Co9Al2Ga in Immm by SevenNet-0 (machine-learned potential) => shear modulus (Hill average) 57.50 GPa, Young's modulus (Hill average) 157.4 GPa, highest zone-centre vibration of the computed cell 331.7 cm⁻¹, energy of mixing from Co3Al and Co3Ga in the Fm-3m structure -6.399 meV/atom, Poisson's ratio (Hill average) 0.369, longitudinal speed of sound in a polycrystal 5.887 km/s
AlGaInScS₆ in R3 by SevenNet-0+D3(BJ) (machine-learned potential) => shear modulus (Hill average) 26.82 GPa, Young's modulus (Hill average) 70.97 GPa, elastic constant C11 114.1 GPa, elastic constant C12 58.81 GPa, elastic constant C13 39.24 GPa, elastic constant C33 102.8 GPa
MoZrSi₂ in Pmc2₁ by PET-OMat-S (machine-learned potential) => shear modulus (Hill average) 80.48 GPa, Young's modulus (Hill average) 207.6 GPa, highest zone-centre vibration of the computed cell 424.7 cm⁻¹, Poisson's ratio (Hill average) 0.290, longitudinal speed of sound in a polycrystal 6.534 km/s, transverse speed of sound in a polycrystal 3.554 km/s
RbZnP in P63/mmc by PET-MAD-S 1.6+D3(BJ) (machine-learned potential) => shear modulus (Hill average) 31.78 GPa, Young's modulus (Hill average) 76.63 GPa, elastic constant C11 119.2 GPa, elastic constant C12 28.03 GPa, elastic constant C13 12.92 GPa, elastic constant C33 65.21 GPa